DFT results

According to r2SCAN, monoclinic CuCo₃Se₄S₄ (C2/m) has a smallest first-neighbour distance of copper of 2.260 Å and a maximum distance from Cu to its first-shell neighbors of 2.260 Å.